{"formula": "MnS2", "sg": "P-3m1", "xc": "PBEsol+DMFT", "highest long-lived on-site d-electron moment in the paramagnetic (PM) phase [μ_B]": 2.815, "max. instantaneous d moment [μ_B]": 3.109}
{"formula": "PdNbTa", "sg": "P4/nmm", "xc": "PBEsol+DMFT", "highest long-lived on-site d-electron moment in the paramagnetic (PM) phase [μ_B]": 0.126, "max. instantaneous d moment [μ_B]": 1.727, "mass enhancement m*/m": 1.049}